According to r2SCAN+SOC, Ag2GeS3 (space group Imm2) (remark: The undoped crystal's own electrons and holes change the coefficient by 10 μV/K or more up to 10¹⁹ per cm³ at 300 K, up to 10²⁰ at 600 K and up to 10²⁰ at 900 K, and the second set's often at heavier doping and lower temperature too. Those values, of which some even have their sign reversed, hang on the gap, and on giving electrons and holes the same relaxation time. r2SCAN usually makes a gap too narrow. HSE06 gives these bands a gap of 0.80 eV) has an undoped Seebeck coefficient at 300 K of -191 uV/K, an undoped Seebeck coefficient at 600 K of -110 uV/K and an undoped Seebeck coefficient at 900 K of -112 uV/K. At the GAM level, Ti3Mo3Si4 (space group Amm2) (remark: doubtful: it includes the strain energy of another functional's geometry) shows an enthalpy of formation of -0.93 eV/atom.